First-principles data

RhPtSb2 [P-3m1]
functional: r2SCAN meta-GGA
superconducting energy gap: 0.41 meV
relative variation of the superconducting energy gap Δ: 55 %
λ_L: 41 nm
ξ: 250 nm
γ (with electron-phonon mass enhancement): 7.0 mJ/(K² mol of formula units)
DOS at E_F summed over both spin channels: 0.44 per eV per atom

D03 Ta3W
functional: r2SCAN meta-GGA
superconducting energy gap: 0.48 meV
relative variation of the superconducting energy gap Δ: 28 %
λ_L: 30 nm
ξ: 180 nm
γ (with electron-phonon mass enhancement): 15 mJ/(K² mol of formula units)
DOS at E_F summed over both spin channels: 0.97 per eV per atom

SrLaRu2Ge2 [P4mm]
functional: r2SCAN meta-GGA
superconducting energy gap: 0.034 meV
λ_L: 92 nm
ξ: 1200 nm
γ (with electron-phonon mass enhancement): 14 mJ/(K² mol of formula units)
DOS at E_F summed over both spin channels: 0.73 per eV per atom
plasma frequency ω_p: 2.5 eV